compound, symmetry, functional, result
K3Se2S, P-62m, r2SCAN+rVV10, effective mass of electrons in the (001) plane 2.8 m0; electron mass parallel to the c-axis 0.14 m0
monoclinic Na₂MnSn₂S₆, "C2/m, no. 12", r²SCAN, effective electron mass in the a direction 0.58 m0; effective mass of electrons along the crystallographic b axis 0.75 m0; electron effective mass perpendicular to the ab plane 2.1 m0
orthorhombic Ba₂MoO₅, "Pna2₁, no. 33", r²SCAN, electron mass parallel to the c-axis 2.5 m0; effective mass of electrons along the crystallographic b axis 7.5 m0; effective electron mass in the a direction 7.5 m0
monoclinic Ca₂Ru₃O₈, "C2/m, no. 12", r²SCAN, electron effective mass in a direction tilted 8 degrees from the c axis 2.4 m0; CB effective mass m_e* at 8° from the a* direction 9.4 m0; effective mass of electrons along the crystallographic b axis 22 m0
triclinic CsRb₂WCl₈, "P-1, no. 2", r2SCAN+U+rVV10, electron effective mass m_e* (3° off the b-axis) 1.6 m0; CB effective mass m_e* at 5° from the a* direction 11 m0
monoclinic Rb₃AcPu₂S₆, "C2/m, no. 12", r2SCAN+rVV10, effective electron mass in the a direction 6.5 m0; effective mass of electrons along the crystallographic b axis 8.2 m0
orthorhombic MgZnMoO₄, "Imma, no. 74", r2SCAN+U, effective mass of electrons along the crystallographic b axis 3.3 m0; electron mass parallel to the c-axis 4.9 m0; effective electron mass in the a direction 13 m0
triclinic C₂₀H₂₈Ag₂N₄O₁₀S₂, "P-1, no. 2", r2SCAN+rVV10, electron effective mass in a direction tilted 17 degrees from the c axis 1.6 m0; CB effective mass m_e* at 19° from the a* direction 2.2 m0
Sr2AmTaO6, P21/c, r²SCAN, electron effective mass along a direction 12° from the reciprocal axis c* 3.8 m0; m_e* (12° from [100]) 4.6 m0; effective mass of electrons along the crystallographic b axis 6.1 m0
monoclinic AsS₂, "C2, no. 5", r2SCAN+rVV10, electron effective mass along a direction 10° from the reciprocal axis c* 0.89 m0; effective mass of electrons along the crystallographic b axis 1.1 m0; m_e* (10° from [100]) 1.8 m0
rhombohedral InTi₂(PO₄)₃, "R-3c, no. 167", r2SCAN+U, effective mass of electrons in the (001) plane 10 m0; electron mass parallel to the c-axis 8.3 m0
Rb2PbZnCl6, R-3, r2SCAN+rVV10, effective mass of electrons in the (001) plane 0.41 m0; electron mass parallel to the c-axis 0.43 m0
tetragonal NH₄RbBr₂, "I4₁/amd, no. 141", r²SCAN, effective mass of electrons in the (001) plane 0.40 m0; electron mass parallel to the c-axis 0.39 m0
orthorhombic Cs₂MnSnS₄, "Fddd, no. 70", r2SCAN+rVV10, effective electron mass in the a direction 0.43 m0; electron mass parallel to the c-axis 0.52 m0; effective mass of electrons along the crystallographic b axis 0.54 m0
MgNiP2O7, C2, r2SCAN+U, effective electron mass in the a direction 44 m0
monoclinic RbHg₃F₇, "C2/m, no. 12", r²SCAN, effective mass of electrons along the crystallographic b axis 0.40 m0; electron effective mass along an axis tilted 10 degrees from [10−1] 0.46 m0; electron effective mass along an axis tilted 3 degrees from [101] 0.48 m0